Simulation summary

- ScZr2Fe9 [#166]: r2SCAN magnitude of C_Q(Zr) 8.09 MHz, highest nuclear quadrupole resonance frequency of zirconium 2.43 MHz